Simulation summary

Within r2SCAN meta-GGA, a neutral Pd-on-Fe antisite in FePd7 (Fm-3m) (32-atom cell) is found to have a DOS within ~0.4 eV of EF of 1.023 states/eV per atom, a spin polarization around the Fermi energy of -43.87 %, a M_tot per cell of 22.02 μB and a largest atomic spin magnetic moment of 3.642 μB.